r2SCAN shifted to the HSE06 gap gives cubic NaTaO3 (Pm-3m) a long-wavelength refractive index of 2.05, a clamped-ion dielectric permittivity ε(∞) of 4.19, an index of refraction n for 589 nm light of 2.11, a constringence of 23, a direct-transition absorption onset at α = 1 × 10⁴ cm⁻¹ of 4.57 eV and a theoretical absorption onset energy minus bandgap of 0.81 eV.
r2SCAN+rVV10 gives F4LiO2Re (P-421m, tetragonal) a volume per atom of 11.8 A^3/atom.
r2SCAN with hybrid band edges gives amorphous La0.7Ta0.3O1.54N0.17 on GaN (remark: a learned potential made the glass; this method failed a lab check: barrier for electrons) an electron barrier height of 1.688 eV.
r2SCAN+rVV10 gives the Sn(100) [I41/amd]/Mo2GaC(10-10) [P63/mmc] interface a work of separation of 1.43 J m⁻², a shortest nearest-neighbour distance across the interface of 2.44 Å and a V_CPD of -0.0785 eV.
r²SCAN gives CaGeO6Se (P-31c, trigonal) a mean Bader atomic volume of calcium of 12.2 Å3, a mean Bader atomic volume of germanium of 6.1 Å3, a mean Bader atomic volume of selenium of 6.2 Å3 and a mean Bader atomic volume of oxygen of 13.3 Å3.
BEEF-vdW gives pyrite-type NiS2 an aggregate shear modulus of 48.7 GPa, an orientation-averaged Young's modulus of 122 GPa, a ν (polycrystalline) of 0.250, an elastic stiffness constant C11 of 137 GPa, an elastic stiffness constant C12 of 53.2 GPa and an elastic stiffness constant C13 of 53.2 GPa.
r²SCAN gives a dilute Sc solute in MnPt (P4/mmm) (remark: it replaces Mn) a solution enthalpy at the solid solubility limit of 0.41 eV, a volume difference relative to the pure host of 5.9 Å³ per solute atom and an impurity moment μ_imp of 0.1 μ_B.
LDA predicts that K2Zn(CN)4 (Fd-3m) has an elastic stiffness constant C33 of 31.7 GPa, an elastic stiffness constant C44 of 3.1 GPa and an elastic stiffness constant C66 of 3.1 GPa.
HSE06 gives CV2Zr (Cmcm, orthorhombic) a density of states N(E) averaged over approximately EF ± 0.2 eV of 0.511 states/eV per atom.
r2SCAN+rVV10 gives C14H14N4O6 (P-1, triclinic) an E_hull of 183 meV/atom, a cohesive energy per atom of 5.04 eV atom⁻¹ and a D_calc of 1.71 g/cm³.
r2SCAN+U predicts that O7P2RbV (P21/c, monoclinic) has a site-averaged V spin moment (incl. induced contributions) of 2 μ_B.
PET-MAD-S 1.6 (machine-learned potential) predicts that HgMg2S2Te (Cm, monoclinic) has a VRH shear modulus G of 15.66 GPa, an E_VRH of 42.40 GPa, a Poisson's ratio (Hill) of 0.354, a longitudinal sound velocity vl (polycrystalline) of 3.912 km/s, a polycrystalline transverse sound velocity of 1.859 km/s and a Debye temperature ΘD from the average sound velocity of 207.7 K.